Computed values

Compound  Space group  Method  Result
CsAuUTe₃  Cmcm  r2SCAN+rVV10  EFG tensor eigenvalue V_zz for Cs 4.09 ×10²¹ V/m²; (V_xx − V_yy)/V_zz at the Cs site 0.37; magnitude of the Cs quadrupole coupling constant 0.340 MHz; maximum cesium nuclear quadrupole resonance (NQR) frequency 0.072 MHz
Ni₂Ga₃ deposited on CdZnTe₂ (001)  -  r²SCAN  specific interface energy γ_i 1.14 J/m^2